compound; symmetry; theory; modulus of rigidity [GPa]; E [GPa]; Poisson ratio; crystallographic density Dx [g/cm3]; K [GPa]; universal anisotropy index A^U
Mg4PtAu2; R-3m; r²SCAN; 39.2; 102; 0.30; 8.80; 82.5; 0.10
Co3La8; R-3; r²SCAN; 6.3; 17.4; 0.39; 6.35; 24.7; 1.5